{"compound": "PbGa2Y3Ge", "space_group": "Cm, no. 8", "method": "hybrid DFT (HSE06)", "volume of the unit cell (Z = 2) [Å³]": 333.3}
{"compound": "CdBa3O4", "space_group": "Cmmm, no. 65", "method": "SOGGA", "volume of the unit cell (Z = 2) [Å³]": 299.4}
{"compound": "Mo7Ta2W3", "space_group": "Immm, no. 71", "method": "SG4", "volume of the unit cell (24 atoms) [Å³]": 378.8}
{"compound": "AlGa2InO6", "space_group": "P-1, no. 2", "method": "DFT (r2SCAN)", "volume of the unit cell [Å³]": 221.0, "number of formula units Z": 2}
{"compound": "Ta4Sn4TeSe3", "space_group": "I4mm, no. 107", "method": "rVV10", "volume of the unit cell [Å³]": 585.3, "number of formula units Z": 2, "volume per atom [Å³]": 24.39}
{"compound": "NbSe2Cl2", "space_group": "P-1", "method": "DFT (PBE)", "volume of the unit cell [Å³]": 278.6, "number of atoms in the cell": 10}
{"compound": "Ag2TeI6", "space_group": "P-31m, no. 162", "method": "rVV10", "volume of the unit cell [Å³]": 327.6, "number of formula units Z": 1}
{"compound": "Sn2PdAg5Mg4", "space_group": "Cm, no. 8", "method": "DFT (PBEsol)", "volume of the unit cell (Z = 2) [Å³]": 432.6, "volume per atom [Å³]": 18.03}